Computed values

crystal, space group, theory, remark, result
ordered YSb₀.₂P₀.₈, Immm, SevenNet-l3i5 (machine-learned potential), -, volume of the conventional unit cell (20 atoms) 485.3 Å³
Rb₂MnSnSe₂S₂, P4̄2₁m, r2SCAN+rVV10, -, volume of the conventional unit cell 444.8 Å³; number of formula units Z 2; volume per atom 27.80 Å³
Zn₂VSe₄ (zinc vanadium selenide), I4̄, optB88-vdW, -, volume of the conventional unit cell 332.6 Å³; number of formula units Z 2
Ba₂SrTeO₆, R3̄, HSEsol, -, volume of the conventional unit cell (hexagonal axes) 461.7 Å³; number of formula units Z 3
W₂MoSiGe₅, C2, PET-MAD-S 1.6 (machine-learned potential), -, volume of the conventional unit cell 263.6 Å³; number of formula units Z 2; volume per atom 14.65 Å³
LaMnSi₃ (lanthanum manganese silicide), Fmm2, r2SCAN+rVV10, -, volume of the conventional unit cell 347.4 Å³; number of atoms in the cell 20; volume per atom 17.37 Å³
intermetallic Nb₂Ta, C2/m, r2SCAN, -, volume of the conventional unit cell (Z = 2) 108.1 Å³; volume per atom 18.01 Å³
M'-type lutetium tantalate, -, r2SCAN, -, volume of the conventional unit cell (Z = 2) 143.5 Å³
SrTaSO₇, P1̄, r2SCAN, -, volume of the conventional unit cell 1099 Å³; number of formula units Z 8
intermetallic Li₂MgIn, Fm3̄m, BEEF-vdW, -, volume of the conventional unit cell (Z = 4) 303.5 Å³
NiFeGaO4, Imma, r2SCAN, -, volume of the conventional unit cell 284.5 Å³; number of formula units Z 4
NbMoCr₂C₂ (niobium molybdenum chromium carbide), Pm, PBEsol, -, volume of the conventional unit cell 67.66 Å³; number of formula units Z 1; volume per atom 11.28 Å³
Cs3SO4Cl, P-43m, r2SCAN, -, volume of the conventional unit cell 254.7 Å³; number of formula units Z 1
HgCdSeTe, P3m1, PW91+U, -, volume of the conventional unit cell 133.4 Å³; number of formula units Z 1
Li₂SO, P6₃mc, MACE-MPA-0 (machine-learned potential), -, volume of the conventional unit cell 100.5 Å³; number of atoms in the cell 8
Sc₃GaO (scandium gallium oxide), C2/m, r2SCAN, -, volume of the conventional unit cell (20 atoms) 359.0 Å³
InHO, P1̄, SevenNet-0+D3(BJ) (machine-learned potential), -, volume of the conventional unit cell (Z = 2) 90.13 Å³; volume per atom 15.02 Å³
NbMo₂C₂ (niobium molybdenum carbide), R3̄m, SG4, -, "volume of the conventional unit cell (hexagonal axes, 15 atoms) 176.1 Å³"
MoInO₄ (molybdenum indium oxide), Cmmm, LDA, -, volume of the conventional unit cell (Z = 2) 140.9 Å³
intermetallic SrGa₇, P4/mmm, r2SCAN, -, volume of the conventional unit cell (8 atoms) 162.8 Å³
Sn2Hg2ZnSe5, I-4m2, r2SCAN, -, volume of the conventional unit cell (Z = 2) 623.2 Å³
L10 iron palladium, P4/mmm, PBE, -, volume of the conventional unit cell (2 atoms) 27.67 Å³
Ra2LuBiO6, Fm-3m, r2SCAN, -, volume of the conventional unit cell 639.6 Å³; number of formula units Z 4
Al₄GaB₅P₈As₂, Cm, PBEsol, doubtful: it relaxed to a cell whose proportions differ from the given one's by over 8%, volume of the conventional unit cell 644.7 Å³; number of atoms in the cell 40
SrNiCuSi (strontium nickel copper silicide), R3m, r2SCAN, -, "volume of the conventional unit cell (hexagonal axes, Z = 3) 226.6 Å³"
intermetallic ThFe₄Al₈, I4/mmm, r2SCAN, doubtful, volume of the conventional unit cell (Z = 2) 389.8 Å³
intermetallic YAuAgIn, F4̄3m, PBEsol, -, volume of the conventional unit cell (Z = 4) 325.1 Å³
BaMg₂CoH₈ (barium magnesium cobalt hydride), R3̄m, r2SCAN+rVV10, -, "volume of the conventional unit cell (hexagonal axes, Z = 3) 356.4 Å³; volume per atom 9.900 Å³"
GaBNP, Pmc2₁, vdW-DF2, -, volume of the conventional unit cell 103.4 Å³; number of formula units Z 2
SrYNO, P4/mmm, LDA, -, volume of the conventional unit cell (Z = 1) 60.75 Å³; volume per atom 15.19 Å³
NbIrP, P-62m, HSE06, -, volume of the conventional unit cell (Z = 3) 128.6 Å³
MgIn2O4, Cmce, SCAN, -, volume of the conventional unit cell (Z = 4) 340.6 Å³